{"formula": "LiNbRuSi", "sg": "F-43m", "xc": "PET-OMat-S (machine-learned potential)", "longitudinal sound velocity v_l (polycrystalline) [km s⁻¹]": 6.606, "v_t (polycrystal) [km s⁻¹]": 3.692, "elastic-constant Debye temperature T_D [K]": 509.7}